Simulation summary

Na2HAt (space group P4/nmm, tetragonal)
functional: r²SCAN
mean Bader charge (Na): 0.85 e
mean Bader charge (H): -0.82 e
mean Bader charge (At): -0.88 e